Zr4PdHg (P4/mmm) | SevenNet-l3i5 (machine-learned potential) | unit-cell volume (Z = 1) 128.7 Å³ | volume per atom 21.45 Å³
MgHfN2 (R-3m) | r2SCAN | unit-cell volume (hexagonal axes) 134.5 Å³ | number of atoms in the cell 12 | volume per atom 11.21 Å³
HfPb2 (Cmcm) | r2SCAN | unit-cell volume 299.7 Å³ | number of formula units Z 4
CuAsN2 (C2) | PET-MAD-S 1.6 (machine-learned potential) | unit-cell volume (Z = 8) 366.1 Å³